P63mc BeO(0001)A on P-3m1 MgO2H2(0001)
functional: r2SCAN+rVV10
work of separation: 0.708 J/m²
shortest film–substrate distance: 1.72 Å
interfacial dipole energy: 2.53 eV

film of 4H SiC(10-10) on TiO₂(110) [P4₂/mnm]
functional: r2SCAN+rVV10
work of separation: 1.54 J/m²
shortest film–substrate distance: 1.47 Å
interfacial dipole energy: 0.171 eV

Na(110)/Zr-terminated Zr₂SnC(0001)
functional: r2SCAN+rVV10
work of separation: 1.37 J/m²
effective work of adhesion min(W_sep, 2γ_metal): 0.53 J/m²
equilibrium wetting angle θeq: 0 °
metal–substrate distance: 3.02 Å

film of cubic Pt(111) on monoclinic LiTa₃O₈(110)
functional: r2SCAN+rVV10
remark: this method failed a lab check: work of separation
work of separation: 0.641 J/m²

Rh(001)/MgF₂(110)
functional: r2SCAN+rVV10
remark: this method failed a lab check: a work of adhesion's change between two substrates
work of separation: 0.710 J/m²
effective work of adhesion min(W_sep, 2γ_metal): 0.714 J/m²
equilibrium wetting angle θeq: 140 °

Pm-3m CuAu3(110) on I-42d AgAlS2(101)
functional: r2SCAN+rVV10
remark: this method failed a lab check: work of separation
work of separation: 1.41 J/m²

film of monoclinic Zn₃Mo₂O₉(001) on cubic AgCl(111)
functional: r2SCAN+rVV10
work of separation: 0.563 J/m²
shortest film–substrate distance: 2.34 Å
interfacial dipole energy: -0.607 eV

R-3m MgAl2Se4(0001) on P63/mmc WSe2(0001)
functional: r2SCAN+rVV10
work of separation: 0.251 J/m²
shortest film–substrate distance: 3.67 Å
interfacial dipole energy: -0.0660 eV

film of tetragonal K₂HgO₂(001) on cubic TiNiSn(100)
functional: r2SCAN+rVV10
work of separation: 0.67 J/m²
shortest film–substrate distance: 1.89 Å
interfacial dipole energy: -3.20 eV

film of tetragonal HfO₂(100) on cubic LiAlGe(110)
functional: r2SCAN+rVV10
work of separation: 1.40 J/m²
shortest film–substrate distance: 1.76 Å
interfacial dipole energy: -1.99 eV

film of cubic BaMoO₃(111) on orthorhombic SrCO₃(100)
functional: r2SCAN+rVV10
remark: this method failed a lab check: work of separation
work of separation: 0.92 J/m²

film of tetragonal ThOS(001) on tetragonal Ba₂SnO₄(001)
functional: r2SCAN+rVV10
work of separation: 0.620 J/m²
shortest film–substrate distance: 3.09 Å
interfacial dipole energy: 1.34 eV